Computed values

compound  space group  functional  result  experiment
hafnium tin carbide MAX phase  -  r2SCAN meta-GGA  density 11.69 g/cm³; energy above competing phases -24 meV/atom; cohesive energy 6.73 eV/atom; states at Fermi level 0.37 per eV per atom  density = 11.8 g/cm³
SrGa2S4  I-4  r2SCAN+rVV10  density 3.53 g/cm³; energy above competing phases 60 meV/atom; cohesive energy 4.23 eV/atom  -
ordered SnTe₀.₂₅Se₀.₇₅  No. 221  DFT (PBEsol)  density 6.345 g/cm³; mean distance to the nearest neighbour 3.017 Å; lattice constant a 6.034 Å; mean distance from Te to its 6 nearest neighbours 3.017 Å; mean distance from Se to its 6 nearest neighbours 3.017 Å  -
ScSn₃Cl₉  No. 148  r2SCAN+rVV10  density 3.33 g/cm³; energy above competing phases 33 meV/atom; cohesive energy 3.61 eV/atom  -